DFT results

We ran DFT-r2SCAN on Zr$_3$Ag$_2$B$_4$ (#166) and found that its unit cell volume (hexagonal axes, Z = 3) is 365.6 Å³. We ran DFT-PBEsol on Ag$_5$ZnP (#123) and found that its unit cell volume (Z = 1) is 117.7 Å³. When Ge$_4$Sn (#119) is calculated with DFT-PBEsol, the unit cell volume is 502.4 Å³ and the number of formula units Z is 4. When V$_4$WC$_4$P (#166) is calculated with PET-MAD-S 1.6 (machine-learned potential), the unit cell volume (hexagonal axes) is 304.9 Å³, the number of atoms in the cell is 30 and the volume per atom is 10.16 Å³. We ran r²SCAN+rVV10 on Cu (Fm-3m) and found that its unit cell volume is 45.39 Å³ and its number of atoms in the cell is 4. When Ru3Al5 (Pmm2) is calculated with PET-MAD-S 1.6 (machine-learned potential), the unit cell volume is 113.7 Å³ and the number of formula units Z is 1. We ran DFT-r2SCAN on NbVP (#62) and found that its unit cell volume is 167.3 Å³ and its number of atoms in the cell is 12. When PbTi$_2$SiO$_6$ (#123) is calculated with DFT-r2SCAN, the unit cell volume (10 atoms) is 117.8 Å³ and the volume per atom is 11.78 Å³. When IrAl7 (Cmmm) is calculated with DFT-r2SCAN, the unit cell volume (Z = 2) is 240.3 Å³. When AgAsO3 (C2/m) is calculated with DFT-HSE06, the unit cell volume is 245.2 Å³ and the number of atoms in the cell is 20. When CdMgS$_2$ (#36) is calculated with DFT-PBEsol, the unit cell volume is 352.9 Å³ and the number of atoms in the cell is 16. When Ca$_4$AlGe$_3$ (#25) is calculated with DFT-r2SCAN, the unit cell volume (Z = 1) is 204.0 Å³ and the volume per atom is 25.50 Å³. We ran SevenNet-l3i5 (machine-learned potential) on HgCd$_2$SeTe$_2$ (#156) and found that its unit cell volume is 206.6 Å³ and its number of formula units Z is 1. We ran r²SCAN+D3(BJ) on V2CuGa (P21/m) and found that its unit cell volume (8 atoms) is 103.1 Å³ and its volume per atom is 12.89 Å³. We ran PBEsol+D3 on Hg$_2$SSe (#115) and found that its unit cell volume is 103.3 Å³ and its number of formula units Z is 1. When TaNiB$_2$ (#62) is calculated with DFT-PBE, the unit cell volume (Z = 4) is 153.9 Å³ and the volume per atom is 9.620 Å³.